Calculated properties

formula	space group	method	remark	p type limit above valence band [eV]	n type limit below conduction band [eV]
SrGaTaO5	C2/c	r2SCAN with HSE06 band edges	-	1.75	0.81
Hf3ZrO8	P1	r2SCAN with HSE06 band edges	only lower bounds	0.97	0.26
BiSb3Te6	R-3m	r2SCAN+rVV10 with HSE06 band edges	-	-0.46	0.12